Calculated properties

Crystal & System & Method & Remark & Effective correlation energy U (charge 0) [eV] & Effective correlation energy U (charge -1) [eV] \\
\hline
amorphous AlN & Fe on Al's site, mean over sites & DFT-HSE06 & this method failed its lab check in oxides; a learned potential made the glass & 1.67 & 1.62 \\